Simulation summary

Compound & Space group & Case & Functional & Remark & Formation energy [eV] \\
\hline
rhombohedral KLi$_{6}$TaO$_{6}$ & R$\bar{3}$m, no. 166 & neutral potassium vacancy defect, 56-atom cell, from the pure elements & MS-PBEl & doubtful: it includes the strain energy of another functional's geometry & 2.89 \\
m = 4 monophosphate tungsten bronze W$_{2}$O$_{4}$(PO$_{4}$) & - & neutral phosphorus vacancy defect, P-rich & r2SCAN+U & - & 5.76 \\
orthorhombic BaAgP$_{3}$O$_{9}$ & P2$_{1}$2$_{1}$2$_{1}$, no. 19 & neutral oxygen vacancy defect, site 4a at 0.16 0.06 0.18, O-rich & DFT-r2SCAN & - & 3.85 \\
trigonal Zr$_{2}$CN & P3m1, no. 156 & neutral zirconium vacancy defect (site 3 of 6), 36-atom cell, from the pure elements & MACE-MPA-0 (machine-learned potential) & - & 5.50 \\
orthorhombic LaPdIn$_{2}$ & Cmcm, no. 63 & neutral lanthanum vacancy defect, La-rich & DFT-r2SCAN & - & 2.56 \\
cubic Bi$_{2}$Pd & Pa$\bar{3}$, no. 205 & neutral bismuth-on-palladium antisite, 24-atom cell, Bi-rich & MACE-MPA-0 (machine-learned potential) & - & 0.70 \\
TaPd2Cu & I4/mmm & neutral Cu vacancy, Cu-rich & DFT-r2SCAN & - & 1.00 \\
orthorhombic BaHgSnS$_{4}$ & Ama2, no. 40 & neutral mercury self-interstitial, 28-atom cell, from the pure elements & DFT-PBEsol & - & 0.55 \\
Sc2WO6 & Pbcn & neutral W vacancy, W-rich & DFT-r2SCAN & - & 16.07 \\
triclinic SnTa$_{2}$TeO$_{10}$ & P1, no. 1 & neutral oxygen vacancy defect, O-rich & DFT-r2SCAN & - & 1.58 \\
monoclinic Cs$_{2}$SiB$_{4}$O$_{9}$ & C2, no. 5 & neutral oxygen vacancy defect, O-rich & DFT-r2SCAN & - & 5.62 \\